First-principles data

crystal; space group; theory; paramagnetic Curie–Weiss temperature [K]; experiment
trigonal AcMnIO6; P312, No. 149; r²SCAN; -18; -
orthorhombic perovskite iron(II) titanate; -; r²SCAN+U; -95; FeTiO3 (ilmenite, R-3): Curie-Weiss temperature = 17 K
triclinic ZnVF6; P-1, No. 2; r²SCAN+U; 2.6; -
monoclinic chromium metaphosphate; Cc, No. 9; r²SCAN+U; 2.3; -
triclinic RbCu2OsCl8; P-1, No. 2; r²SCAN; 31; -
Zn4FeSe5; R3m; r²SCAN; -483; -
hexagonal Cs3Fe2F9; P63/mmc, No. 194; r²SCAN+U; 9.1; -
monoclinic Y5Ir2O12; C2/m, No. 12; r²SCAN; 77; -